Computed values

In experiments on unstrained ZnO (zinc blende, F-43m), the band gap is 3.27 eV. When ZnO (F-43m) (-3% biaxial strain in the (111) plane) is calculated with HSE06@PBE, the computed band-gap energy is 2.46 eV. When CdAuLaAs₂ (P3m1) is calculated with HSE06 hybrid DFT, the computed band-gap energy is 0.34 eV.